DFT results

Task: estimate the r2SCAN result for cesium dodecaborate [Fm-3, #202] (at 300 K).
Answer: median vg (heat carriers) 1.7 km s⁻¹

Q: What does r²SCAN+rVV10 give for CsS4SiTb [P212121, #19] (at 300 K)?
A: The median speed of heat-carrying phonons along the highest-κ direction is 1.3 km s⁻¹ and the median heat-carrier lifetime in the most thermally conductive direction is 9.0 ps.

Task: estimate the r2SCAN result for Mg4N12P6Te [I-43m, #217] (at 300 K).
Answer: median vg (heat carriers) 4.0 km s⁻¹

Q: What does r²SCAN+rVV10 give for Cs2P2S6 [Immm, #71] (at 300 K)?
A: The median speed of the phonons responsible for heat conduction along the hardest heat-flow direction is 1.2 km s⁻¹ and the median phonon scattering time for heat-carrying modes in the direction of poorest heat conduction is 7.6 ps.

Q: What does r²SCAN+rVV10 give for HITeTh [R3m, #160] (at 600 K)?
A: The median speed of heat-carrying phonons along the highest-κ direction is 1.7 km s⁻¹ and the median heat-carrier lifetime in the most thermally conductive direction is 12 ps.

Q: What does r2SCAN give for BiAu3O6 [C2/m] (at 300 K)?
A: The median speed of the phonons responsible for heat conduction along the hardest heat-flow direction is 1.1 km s⁻¹ and the median phonon scattering time for heat-carrying modes in the direction of poorest heat conduction is 5.7 ps.

Task: estimate the r²SCAN+rVV10 result for CsErS4Si [P212121, #19] (at 600 K).
Answer: median speed of heat-carrying phonons along the highest-κ direction 1.2 km s⁻¹ and median heat-carrier lifetime in the most thermally conductive direction 3.3 ps

Task: estimate the r2SCAN result for Ca2GaGeN [P21/m, #11] (at 600 K).
Answer: median speed of heat-carrying phonons along the highest-κ direction 2.2 km s⁻¹ and median heat-carrier lifetime in the most thermally conductive direction 3.8 ps

Task: estimate the r²SCAN+U result for BaCaMn2O5 [P4/mmm, #123] (at 300 K).
Answer: median speed of the phonons responsible for heat conduction along the hardest heat-flow direction 2.2 km s⁻¹ and median phonon scattering time for heat-carrying modes in the direction of poorest heat conduction 10 ps

Q: What does r²SCAN+U give for CaCrO7P2 [P-1, #2] (at 300 K)?
A: The median speed of heat-carrying phonons along the highest-κ direction is 2.4 km s⁻¹ and the median heat-carrier lifetime in the most thermally conductive direction is 1.6 ps.

Q: What does r²SCAN+U give for CoNiO6Te2 [C2, #5] (at 300 K)?
A: The median speed of the phonons responsible for heat conduction along the hardest heat-flow direction is 1.5 km s⁻¹ and the median phonon scattering time for heat-carrying modes in the direction of poorest heat conduction is 9.4 ps.

Q: What does r²SCAN+rVV10 give for SeO2 [P42/mbc] (at 300 K)?
A: The median speed of heat-carrying phonons along the highest-κ direction is 2.5 km s⁻¹ and the median heat-carrier lifetime in the most thermally conductive direction is 2.1 ps.

Task: estimate the r²SCAN+rVV10 result for In2SSe2 [C2/m, #12] (at 300 K).
Answer: median speed of heat-carrying phonons along the highest-κ direction 1.5 km s⁻¹ and median heat-carrier lifetime in the most thermally conductive direction 13 ps

Q: What does r²SCAN+rVV10 give for aluminum monotelluride [C2/m, #12] (at 600 K)?
A: The median speed of the phonons responsible for heat conduction along the hardest heat-flow direction is 0.70 km s⁻¹ and the median phonon scattering time for heat-carrying modes in the direction of poorest heat conduction is 19 ps.

Task: estimate the r²SCAN+rVV10 result for AuAl5Te8 [P-42m] (at 600 K).
Answer: median speed of heat-carrying phonons along the highest-κ direction 0.99 km s⁻¹ and median heat-carrier lifetime in the most thermally conductive direction 3.2 ps

Task: estimate the r²SCAN+rVV10 result for InS [P63/mmc] (at 600 K).
Answer: median speed of heat-carrying phonons along the highest-κ direction 1.6 km s⁻¹ and median heat-carrier lifetime in the most thermally conductive direction 16 ps

Q: What does r2SCAN give for SnO(SO4) [C2/c] (at 300 K)?
A: The median vg (heat carriers) is 2.4 km s⁻¹.

Q: What does r2SCAN give for MnS2Se2V2 [C2/m, #12] (at 300 K)?
A: The median speed of heat-carrying phonons along the highest-κ direction is 1.9 km s⁻¹ and the median heat-carrier lifetime in the most thermally conductive direction is 5.7 ps.